Calculated properties

1. La4RuZn (C2/c): r²SCAN unit cell volume 765.8 Å³, number of formula units Z 4, volume per atom 31.91 Å³
2. Cu1 Pt1 W1 (I4mm, #107): HSE06 cell volume V 84.58 Å³, number of atoms in the cell 6, volume per atom 14.10 Å³
3. Cu2 Hf1 P2 (P$\bar{3}$m1, #164): r2SCAN-L unit-cell volume 76.60 Å³, number of formula units Z 1
4. C1 Hf2 O1 (P4/nmm, #129): r²SCAN volume of the unit cell (8 atoms) 96.93 Å³, volume per atom 12.12 Å³
5. ordered Ba$_2$Zr$_{0.125}$Ti$_{0.875}$Se$_4$ (Cm, #8): HSEsol unit cell volume (112 atoms) 3440 Å³, volume per atom 30.71 Å³
6. Cs2CaLa2Ti4O13 (Cmc21): r²SCAN volume of the conventional unit cell (88 atoms) 1221 Å³, volume per atom 13.88 Å³
7. Ir4 La2 Mg1 Sn3 (P$\bar{4}$m2, #115): r²SCAN conventional cell volume 215.5 Å³, number of formula units Z 1, volume per atom 21.55 Å³
8. Ga1 Ir4 Mo1 Rh2 (P4/mmm, #123): PBEsol volume of the conventional unit cell 111.8 Å³, number of formula units Z 1
9. Cu1 Ge1 In1 S4 (I$\bar{4}$, #82): r2SCAN+rVV10 volume of the conventional unit cell 306.6 Å³, number of atoms in the cell 14
10. Al4AsP3 (P-43m): PBE+D3(BJ) conventional cell volume (8 atoms) 167.1 Å³
11. SnGe3SSe3 (R3m): rev-vdW-DF2 cell volume (hexagonal axes) 562.0 Å³, number of formula units Z 3
12. InGa5N6 (Pm): PBE volume of the unit cell (12 atoms) 149.3 Å³